DFT results

V3As2O9 (P4bm) | r2SCAN+U | cell volume V (28 atoms) 367.1 Å³ | volume per atom 13.11 Å³